Computed values

Compound; Space group; Case; Theory; Result
Y-Mg-Ga compound Y2MgGa2; P4/mbm; (201) facet; DFT-PBE; surface energy σ 1.05 J m-2
magnesium beryllium fluoride (MgBeF4); P6222; -; DFT (r2SCAN); average volume per atom 11.7 Å^3/atom